| Crystal | Space group | Functional | Remark | Result |
|---|---|---|---|---|
| In2Ga2As3Sb | Amm2 | DFT (LDA) | - | volume of the conventional unit cell (16 atoms) 418.8 Å³ |
| TaFe₆Si₆ | P6/mmm | PET-OMat-S (machine-learned potential) | not the ground state | volume of the conventional unit cell 156.6 Å³; number of formula units Z 1 |
| LiGaO₂ | R3m | MACE-MPA-0 (machine-learned potential) | - | volume of the conventional unit cell (hexagonal axes, 12 atoms) 135.3 Å³; volume per atom 11.28 Å³ |
| Sr8TeSe3H8 | C2/m | DFT-r2SCAN | - | volume of the conventional unit cell (Z = 2) 837.8 Å³; volume per atom 20.94 Å³ |
| Ti3Ir3GeSi2 | P-62m | PET-OMat-S (machine-learned potential) | - | volume of the conventional unit cell (Z = 1) 135.1 Å³ |
| AgHg₂AlS₄ | Ama2 | DFT-PBEsol | - | volume of the conventional unit cell (32 atoms) 740.6 Å³; volume per atom 23.14 Å³ |
| NiRh2O4 | Fd-3m | DFT-PBEsol | not the ground state | volume of the conventional unit cell (56 atoms) 600.3 Å³; volume per atom 10.72 Å³ |
| ordered Cd₀.₅Zn₀.₅Te | P3m1 | MACE-MPA-0 (machine-learned potential) | - | volume of the conventional unit cell (4 atoms) 133.0 Å³ |
| LaY3O4I4 | I4mm | vdW-DF-cx | - | volume of the conventional unit cell 573.5 Å³; number of formula units Z 2 |
| Bi₂TiO₅ | I4mm | rev-vdW-DF2 | - | volume of the conventional unit cell 276.0 Å³; number of formula units Z 2 |
| Ru₂AlB₂ | Cmmm | DFT-r2SCAN | - | volume of the conventional unit cell (Z = 2) 105.1 Å³; volume per atom 10.51 Å³ |
| Ba₂LuBiO₆ | R3̄ | DFT-HSE06 | - | volume of the conventional unit cell (hexagonal axes) 462.3 Å³; number of formula units Z 3; volume per atom 15.41 Å³ |
| ZrZn₂Al | P4/mmm | DFT-r2SCAN | - | volume of the conventional unit cell 66.08 Å³; number of formula units Z 1 |
| TlGa(BO₃)₂ | P312 | DFT-r2SCAN | - | volume of the conventional unit cell (10 atoms) 101.2 Å³ |
| LiBiS₂ | R3̄m | DFT-r2SCAN | - | volume of the conventional unit cell (hexagonal axes) 258.5 Å³; number of formula units Z 3 |
| zinc-blende CdO | - | PET-OMat-S (machine-learned potential) | - | volume of the conventional unit cell (8 atoms) 136.8 Å³; volume per atom 17.09 Å³ |
| FeRu₄Co₄Ni | P4/m | DFT-PBEsol | - | volume of the conventional unit cell (Z = 1) 117.1 Å³; volume per atom 11.71 Å³ |
| ordered W₀.₅Mo₀.₅Se₀.₅Te₀.₅S | P3m1 | rev-vdW-DF2 | - | volume of the conventional unit cell (6 atoms) 121.0 Å³; volume per atom 20.17 Å³ |
| Li₂HfN₂ | P3̄m1 | DFT-r2SCAN | - | volume of the conventional unit cell (Z = 1) 49.14 Å³ |
| C11b MoGe₂ | - | OFR2 | - | volume of the conventional unit cell 89.64 Å³; number of formula units Z 2 |
| MgAl4N4 | R-3m | DFT-r2SCAN | - | volume of the conventional unit cell (hexagonal axes, 27 atoms) 296.2 Å³; volume per atom 10.97 Å³ |
| tetragonal Bi₄Ti₃O₁₂ | - | DFT-HSE06 | - | volume of the conventional unit cell (38 atoms) 472.3 Å³ |
| ordered In₀.₂₅Ga₀.₇₅Sb | P3m1 | vdW-DF3-opt1 | - | volume of the conventional unit cell 242.0 Å³; number of atoms in the cell 8 |
| AgZnH₂ | P4/mmm | DFT-r2SCAN | - | volume of the conventional unit cell (Z = 1) 46.08 Å³ |